Simulation summary

Formula  Theory  Remark  Static dielectric constant
a-Si0.59Al0.41O1.795  DFT (r2SCAN)  a learned potential made the glass  4.637
a-In0.5Sn0.24Zn0.17Al0.09O1.535  DFT (r2SCAN)  a learned potential made the glass  15.105
a-Ge0.15As0.1Te0.46Se0.29  r²SCAN+rVV10  a learned potential made the glass  18.8
In2O3–ZrO2–Al2O3 glass (57.3 mol% In2O3, 29.1 mol% ZrO2, 13.7 mol% Al2O3)  DFT (r2SCAN)  a learned potential made the glass  15.345
amorphous Ge28As15Se57  DFT (r2SCAN)  a learned potential made the glass  10.300
a-AlLaSiOxNy (Al:La:Si = 55:31:14, O:N = 84:16)  DFT (r2SCAN)  a learned potential made the glass  14.721
amorphous Ta69Zn16Ti15 oxide  DFT (r2SCAN)  a learned potential made the glass  19.8
a-C-Si-H-N (29 at.% Si, 26 at.% H and 9 at.% N, balance C, 1.934 g/cm3)  DFT (r2SCAN)  a learned potential made the glass  6.787
a-Ga0.65In0.27Zn0.08O1.46  DFT (r2SCAN)  a learned potential made the glass  14.230
a-SiAlOxNy (Si:Al = 63:37, O:N = 83:17)  DFT (r2SCAN)  a learned potential made the glass  5.943
a-As0.05Sb0.35Se0.6  DFT (r2SCAN)  a learned potential made the glass  22.9
a-As0.15Te0.34Se0.51  r²SCAN+rVV10  a learned potential made the glass  19.6